## PdCuAsO(1 0 0) [No. 129], slab thickness = 7.8 Å
vdW-DF3-opt1 results
DOS within ~0.2 eV of EF: 0.477 states/eV per atom